Simulation summary

- ordered Mg0.25Cd0.25Zn0.5O (I-42m): SevenNet-l3i5 (machine-learned potential) frequency of the lowest Γ-point optical mode (negative values denote imaginary frequencies) 109.8 cm⁻¹
- Fe4SbAs (Imma): DFT-r2SCAN frequency of the lowest Γ-point optical mode (negative values denote imaginary frequencies) 93.09 cm⁻¹
- BeZn4S4Se (R3m): PET-OMAD-S+D3(BJ) (machine-learned potential) frequency of the lowest Γ-point optical mode (negative values denote imaginary frequencies) 42.63 cm⁻¹
- orthorhombic tridymite (SiO2) (C2221), external pressure of 4.5 GPa: DFT-r2SCAN frequency of the lowest Γ-point optical mode (negative values denote imaginary frequencies) 57.54 cm⁻¹